{"compound": "TiTa2C3", "space_group": "P-3m1", "method": "GGA-PBEsol", "conventional cell volume [Å³]": 63.70, "number of formula units Z": 1, "volume per atom [Å³]": 10.62}
{"compound": "CdSbP", "space_group": "C2", "method": "r²SCAN+rVV10", "conventional cell volume [Å³]": 315.1, "number of formula units Z": 4}
{"compound": "AlGa2Si3P3", "space_group": "Cm", "method": "r²SCAN+D4", "conventional cell volume [Å³]": 724.2, "number of atoms in the cell": 36}
{"compound": "La2NI3", "space_group": "P-1", "method": "vdW-DF-cx", "conventional cell volume (24 atoms) [Å³]": 807.1}
{"compound": "B11 TiCu", "method": "MS2", "conventional cell volume (4 atoms) [Å³]": 55.81}
{"compound": "AgCuZrS3", "space_group": "Cmcm", "method": "r²SCAN", "conventional cell volume (Z = 4) [Å³]": 446.6}
{"compound": "NbO(PO4)", "space_group": "P4/nmm", "method": "HSE", "conventional cell volume (Z = 2) [Å³]": 171.5}
{"compound": "Nb2Pt", "space_group": "P42/mnm", "method": "r²SCAN", "conventional cell volume [Å³]": 509.7, "number of formula units Z": 10}
{"compound": "Rb2AuBr3Cl", "space_group": "Amm2", "method": "HISS", "conventional cell volume (Z = 2) [Å³]": 515.8, "volume per atom [Å³]": 36.84}
{"compound": "PtSn4-type IrSn4", "method": "r²SCAN", "conventional cell volume [Å³]": 464.7, "number of atoms in the cell": 20, "volume per atom [Å³]": 23.23}
{"compound": "Cu5Ge", "space_group": "P2/m", "method": "r²SCAN+SOC", "conventional cell volume [Å³]": 72.23, "number of formula units Z": 1, "volume per atom [Å³]": 12.04}
{"compound": "Mg4Ni5Sb4", "space_group": "R3m", "method": "r²SCAN", "conventional cell volume (hexagonal axes) [Å³]": 665.7, "number of formula units Z": 3}
{"compound": "K4Mg2SiAs4", "space_group": "I-42m", "method": "r²SCAN+rVV10", "conventional cell volume [Å³]": 603.9, "number of formula units Z": 2}
{"compound": "Ni6Sn4C", "space_group": "P63/mmc", "method": "GGA-PBE", "conventional cell volume (Z = 2) [Å³]": 328.5, "volume per atom [Å³]": 14.93}
{"compound": "Pb2ZrTiO8", "space_group": "P2/c", "method": "r²SCAN+rVV10", "conventional cell volume [Å³]": 295.7, "number of formula units Z": 2}
{"compound": "MoN", "space_group": "P-6m2", "method": "r²SCAN", "conventional cell volume (Z = 5) [Å³]": 100.2}